Simulation summary

r2SCAN run on Pb2TiO(SeO3)2ClF (space group P2_1) finished: calculated energy band gap = 2.8 eV; vs experiment: band gap = 3.34 eV (monoclinic)
r2SCAN run on S-phase MgCuAl2 finished: intrinsic resistivity at 300 K = 6 μΩ cm
r²SCAN with HSE06 band edges run on KScO2 (space group R-3m), potassium self-interstitial (K_i) (remark: further charges may be stable) finished: zero-phonon line for hole capture in charge state 0 = 4.88 eV, Franck–Condon relaxation energy on hole trapping by the 0 charge state = 0.95 eV, mean energy of the phonons coupled to hole capture by a centre of charge 0 = 59 meV, lower-bound Huang-Rhys factor for capture of a hole by the defect with charge 0 = 16.0, classical nonradiative hole-trapping barrier (defect charge 0 before capture) = 4.07 eV, emission peak energy for radiative hole capture in charge state 0 = 3.93 eV
r²SCAN+rVV10 run on TaS3 (space group P2_1/m), at 300 K finished: a-axis phonon thermal conductivity κph = 3.1 W/(m·K), κL,b = 13 W/(m·K), c-axis phonon thermal conductivity kph = 2.9 W/(m·K)
r2SCAN run on Sr2In5Sn (space group I4mm) finished: absorption cross section per unit volume of a small sphere in water from 400 to 700 nm = 13 μm²/μm³, absorption cross section per unit volume of a small sphere in water from 700 to 1350 nm = 4.3 μm²/μm³
r2SCAN run on BaSc(BO3)2 (space group R-3) finished: C11 = 189 GPa, C12 = 80.1 GPa, C13 = 54.9 GPa, C33 = 83.4 GPa, C44 = 17.5 GPa, C14 = 13.0 GPa
r²SCAN with HSE06 band edges run on Na2PtH6 (space group Fm-3m), Pt on Na's site finished: no. of unpaired e⁻ (charge +4) = 1, no. of unpaired e⁻ (charge +3) = 0.00, no. of unpaired e⁻ (charge +2) = 1, no. of unpaired e⁻ (charge +1) = 0.00, no. of unpaired e⁻ (charge 0) = 1, no. of unpaired e⁻ (charge -1) = 0.00
r²SCAN+rVV10 run on CsK4CuAs2 (space group P63/mmc) finished: shear modulus G = 7.7 GPa, Young's modulus E = 20.2 GPa, Poisson ratio = 0.32, ρ_calc = 3.08 g/cm3, B = 18.6 GPa, A^U = 3.0
HSE06 run on Ga4SnSb2Se (space group I-42m) finished: calculated energy band gap = 0.7 eV
HSE06 run on Ga1.9Al0.1Se3 (space group Cc), random alloy finished: calculated energy band gap = 2.1 eV
r2SCAN run on MnCu7 (space group Fm-3m) finished: magnetic moment per atom = 0.0 Bohr magnetons per atom
r²SCAN+U run on CsVF5 (space group C2/c) finished: ρ_calc = 3.53 g/cm3
r2SCAN run on Ba5Al5Si (space group P-6m2) finished: shear modulus G = 18.7 GPa, Young's modulus E = 47.2 GPa, Poisson ratio = 0.26, ρ_calc = 4.09 g/cm3, B = 32.6 GPa, A^U = 0.05
HSE06 run on Lu(OH)2Cl (space group P21/m) finished: calculated Eg (1L) = 5.73 eV
r²SCAN with HSE06 band edges run on wurtzite BP (space group P6_3mc), interstitial lithium atom (Li_i), in the growth that favours it most finished: E_form at the VBM (q = +1) = 1.39 eV, E_form at the VBM (q = 0) = 3.04 eV
r²SCAN+rVV10 shifted to the HSE06 gap run on C18H10Ca2CuO14 (space group P-1) finished: E_onset (direct absorption, α = 1/μm) = 4.19 eV, calculated optical absorption onset relative to Eg = 0.61 eV, E_onset (direct absorption, α = 10/μm) = 4.94 eV, absorption coefficient at 589 nm from direct transitions = 0.00 per μm, ideal solar cell efficiency η (thickness L = 0.5 μm, direct absorption) = 0.5 %
rev-vdW-DF2 run on PbClI (space group Pnma) finished: electron band mass = 0.37 m0
r2SCAN run on Ca2Ni3PtSb4 (space group P-4m2) finished: plasma energy = 3.98 eV, square root of the mean-square Fermi velocity = 4.87 ×10⁵ m/s, interconnect figure of merit ρλ = 16.6 ×10⁻¹⁶ Ω m², ωp,min = 3.47 eV, Drude plasma energy (maximum over directions) = 4.21 eV, ρ0λ along the best axis = 14.7 ×10⁻¹⁶ Ω m²
PBEsol run on BaMgTl2Cl6 (space group R-3) finished: lowest optical-branch frequency at the BZ center (negative for an imaginary mode) = 39.70 cm⁻¹, mean electronic dielectric constant ε∞ = 3.381, orientationally averaged refractive index in the long-wavelength limit = 1.839, refractive index difference ne − no = -0.058
r²SCAN with HSE06 band edges run on Y6WO12 (space group R-3), interstitial Y (remark: further charges may be stable) finished: (+3/+2) thermodynamic transition level above the valence band edge = 2.89 eV, (+3/+2) thermodynamic transition level below the conduction band edge = 1.64 eV, (+2/+1) thermodynamic transition level above the valence band edge = 3.68 eV, (+2/+1) thermodynamic transition level below the conduction band edge = 0.86 eV
PET-OMAD-S (machine-learned potential) run on YMoN3 (space group Cmcm) finished: bulk modulus B0 = 152 GPa
PET-OMat-S (machine-learned potential) run on SrPd3Cu2 (space group P6/mmm) finished: volume = 18 Å^3/atom
r2SCAN run on HfRhIrAl (space group I-4m2) finished: EFG asymmetry (Hf) = 0.00, EFG asymmetry (Rh) = 0.00
r²SCAN+rVV10 shifted to the HSE06 gap run on RbPuSnSe3 (space group P2_1/m) finished: calculated optical absorption onset relative to Eg = 0.33 eV, E_onset (direct absorption, α = 10/μm) = 2.88 eV, absorption coefficient at 589 nm from direct transitions = 4.5 per μm, ideal solar cell efficiency η (thickness L = 0.5 μm, direct absorption) = 22.8 %